DFT results

tetragonal CeRbSe4 (#125) by r2SCAN+rVV10 shifted to the HSE06 gap -> refractive index at 589 nm (across c) 3.00, refractive index at 589 nm (along c) 2.29
triclinic C10H8N6O7 (#2) by r2SCAN+rVV10 shifted to the HSE06 gap -> refractive index at 589 nm (at 40° from b) 1.55, refractive index at 589 nm (at 15° from c) 2.16, refractive index at 589 nm (at 34° from a) 2.33
rhombohedral ThLi8Se6 (#148) by r2SCAN shifted to the HSE06 gap -> refractive index at 589 nm (across c) 2.33, refractive index at 589 nm (along c) 2.36
monoclinic C3H8N4O2 (#14) by r2SCAN+rVV10 shifted to the HSE06 gap -> refractive index at 589 nm (at 33° from a) 1.50, refractive index at 589 nm (along b) 1.77, refractive index at 589 nm (at 51° from c) 1.93
trigonal Cr2K3RbO8 (#164) by r2SCAN shifted to the HSE06 gap -> refractive index at 589 nm (across c) 1.82, refractive index at 589 nm (along c) 1.85
NaNd4N2I7 (Pna21) by r2SCAN+rVV10 shifted to the HSE06 gap -> refractive index at 589 nm (along a) 2.25, refractive index at 589 nm (along b) 2.32, refractive index at 589 nm (along c) 2.34
orthorhombic CrCuSrS3 (#63) by r2SCAN shifted to the HSE06 gap -> refractive index at 589 nm (along a) 3.18, refractive index at 589 nm (along b) 2.67, refractive index at 589 nm (along c) 3.12
TeS2 (R-3m) by r2SCAN+rVV10 shifted to the HSE06 gap -> refractive index at 589 nm (across c) 5.42, refractive index at 589 nm (along c) 4.03